First-principles data

Formula  Symmetry  Case  Theory  Remark  Result
monoclinic Nd2Ni5B4  C2/m, monoclinic  -  DFT-r2SCAN  -  unscreened free-carrier plasma energy ħω_p 3.04 eV; minimum unscreened plasma energy over polarizations 2.28 eV; ħω of the lowest plasmon 16.09 eV; negative of the ratio of the real to the imaginary part of the permittivity at 633 nm 0.10; absorptance averaged over the solar spectrum in the opaque limit 45 %; visible transmittance T_vis at a film thickness of 10 nm 30 %
monoclinic Li5Ni2Fe5O12  C2, monoclinic  -  r2SCAN+U  -  B0 153 GPa
orthorhombic Ir2PdAl8  Immm, orthorhombic  -  DFT-r2SCAN  -  unscreened free-carrier plasma energy ħω_p 4.16 eV; minimum unscreened plasma energy over polarizations 3.65 eV; ħω of the lowest plasmon 18.29 eV; absorptance averaged over the solar spectrum in the opaque limit 44 %; visible transmittance T_vis at a film thickness of 10 nm 21 %; hyperbolic bandwidth 0.00 eV
cubic PtInGe  F-43m, cubic  -  r2SCAN+rVV10  -  D_calc 10.64 g/cc; energy relative to the most stable decomposition products 58 meV per atom; cohesive energy of the solid 4.66 eV per atom; electronic density of states at the Fermi level N(EF) 0.32 per eV per atom
Na3PuCl8  P2  -  r2SCAN+rVV10  -  mh* along a 6.3 mₑ
Ag5CoF8  I-4  -  r2SCAN+U  -  magnetic moment 0.29 μB/atom
Sc2MgC  R-3m  -  DFT-r2SCAN  -  d ln M/d ln V 0.70; bulk modulus (K) 66.2 GPa
monoclinic YSc3Se6  P21/m, monoclinic  -  DFT-r2SCAN  -  me* along b 0.48 mₑ; electron effective mass m* along a direction tilted 17° from the reciprocal axis a* 0.95 mₑ; electron effective mass at 17° from the c axis 2.1 mₑ
h-indium manganite  P63cm, hexagonal  neutral Mn vacancy, Mn-rich  r2SCAN+U  -  net moment change 1 μ_B
tetragonal Ti2VSn  P4/mmm, tetragonal  -  DFT-r2SCAN  -  ΔHf -0.25 eV per atom
trigonal Ti6NO  P-31c, trigonal  (10-10) surface, 8.9 Å thick  r2SCAN+D3(BJ)  -  E_vac − EF 3.18 eV
orthorhombic Al2SnO4  Ama2, orthorhombic  n-type carriers  r2SCAN + SOC  -  thermoelectric power (TEP) at 600 K with doping of 1e+18 per cubic centimetre -677 uV/K; thermoelectric power (TEP) at 600 K with doping of 1e+19 per cubic centimetre -479 uV/K; thermoelectric power (TEP) at 600 K with doping of 1e+20 per cubic centimetre -284 uV/K; thermoelectric power (TEP) at 600 K with doping of 1e+21 per cubic centimetre -106 uV/K
tetragonal CuHg2AlS4  I-4, tetragonal  -  DFT-r2SCAN  -  hydrogenic donor binding energy 6.0 meV; orbit radius of a donor electron in the hydrogenic model 74.3 Å; static permittivity εs in the screened Coulomb potential of a point charge 16.2
WSTe on HfS2  -  -  r2SCAN+rVV10 with HSE06 band edges  unreliable, as it has next to no gap  CBO (top layer − the bottom layer) 1.34 eV
R-3m CaCN2(01-12) on Fm-3m LiCl(100)  -  -  r2SCAN+rVV10 with HSE06 band edges  -  VBO (film − the substrate) 1.60 eV; CBO (film − the substrate) -1.44 eV
monoclinic lanthanum niobate  -  interstitial La  r2SCAN with HSE06 band edges  -  ZPL for capture of a valence-band hole (initial charge state +2) 3.52 eV; dFC (hole capture, initial charge state +2) 1.10 eV; ⟨ħω⟩ (h⁺ capture, initial q = +2) 59 meV; lower limit of the Huang-Rhys parameter for hole capture at q = +2 18.6; classical barrier for nonradiative hole capture in charge state +2 1.33 eV; emission peak energy for radiative hole capture in charge state +2 2.42 eV
BiInO3(010) (Pna21)/As2Se3(010) (P21/c) interface  -  -  r2SCAN+rVV10 with HSE06 band edges  -  VBO (film − the substrate) -1.46 eV
tetragonal MgCo2B2  I4/mmm, tetragonal  In dopant on a Mg site, 1 out of 5  DFT-PBEsol  -  ΔE_sub 1.09 eV
rhombohedral BiGaO3  R3c, rhombohedral  -  DFT-r2SCAN  signs depend on the cell's orientation  ionic contribution to the electro-optic coefficient r51 8.61 pm/V; ionic contribution to the electro-optic coefficient r33 8.77 pm/V; ionic contribution to the electro-optic coefficient r13 8.09 pm/V; ionic contribution to the electro-optic coefficient r22 2.94 pm/V
FePO4·2H2O  P21/c  -  r2SCAN+U  -  magnetic moment 0.00 μB/atom
Cs2Li2HfS4  C2/m  -  DFT-r2SCAN  -  modulus of the lithium nuclear quadrupole coupling e²Qq/h 0.058 MHz; highest NQR transition frequency for Li 0.030 MHz; zz component of the Hf electric-field-gradient tensor in its principal axis system -15.2 ×10²¹ V/m²; asymmetry parameter of the electric field gradient at Hf 0.62; modulus of the hafnium nuclear quadrupole coupling e²Qq/h 1235 MHz; highest NQR transition frequency for Hf 254 MHz
monoclinic MnNiAs4  P2/m, monoclinic  -  DFT-r2SCAN  -  46 component of the elastic stiffness tensor in Voigt notation -6.8 GPa
P63/mmc MoTe2(0001) on P63/mmc SrAgP(10-10)  -  -  r2SCAN+rVV10 with HSE06 band edges  -  VBO (film − the substrate) -1.05 eV; CBO (film − the substrate) -0.79 eV
AuZnGa2  P21/m  -  DFT-r2SCAN  -  reflectance at 450 nm 75 %; reflectance at 550 nm 71 %; reflectance at 633 nm 69 %; reflectance at 650 nm 70 %
orthorhombic RaMgS2  Pmmn, orthorhombic  -  r2SCAN+rVV10 shifted to the HSE06 gap  -  photon energy hν at the 1 per micron onset of direct absorption 3.98 eV; calculated absorption onset relative to the band gap 0.56 eV; photon energy hν at the 10 per micron onset of direct absorption 4.54 eV; α_direct at λ = 589 nm 0.00 per μm; ideal solar cell efficiency η (thickness L = 0.5 μm, direct absorption) 0.2 %
Rb5SbO5  C2  -  DFT-r2SCAN  -  average QTAIM charge of Rb 0.82 e; average QTAIM charge of Sb 2.78 e; average QTAIM charge of O -1.37 e
CsYSTe  R3m  -  DFT-PBEsol  -  static dielectric constant 13.7
rutile iron dioxide  -  -  DFT-r2SCAN  -  magnetic moment 0.00 μB/atom
Ni7GeSb2P2  I4/mmm  -  DFT-r2SCAN  -  lightness (L*) 84; a* value -1; b* value 6; chroma C* 6
glassy B0.45N0.4H0.15 (2.411 g/cc)  -  -  r2SCAN+rVV10  a learned potential made the glass  Cahill–Pohl κ_min at room temperature 1.9 W m⁻¹ K⁻¹; high-temperature k_min from the Cahill model 3.6 W m⁻¹ K⁻¹; speed of sound (longitudinal) 11.3 km s⁻¹; vT 6.50 km s⁻¹
rhombohedral Ca4Y3ScSe8  R-3m, rhombohedral  -  DFT-r2SCAN  -  lightness (L*) 34; a* value 23; b* value -5; chroma C* 24
AgPS  Pnma  -  DFT-HSE06  -  calculated VBM–CBM gap 0.89 eV